Calculated properties

compound & space group & theory & remark & result \\
\hline
tetragonal NiInSn & I4/mmm, #139 & LDA & - & cell volume V (12 atoms) 222.1 Å³ \\
hexagonal Sc3Pd2In4 & P-6, #174 & HSE06 & - & cell volume V (Z = 1) 184.0 Å³ \\
hexagonal V4ZnAlN2 & P-6m2, #187 & TM & doubtful: the cell isn't fully relaxed & cell volume V 91.90 Å³; number of atoms in the cell 8; volume per atom 11.49 Å³ \\
Co2AgCu & R-3m & EAM (force field) & - & cell volume V (hexagonal axes) 156.4 Å³; number of formula units Z 3 \\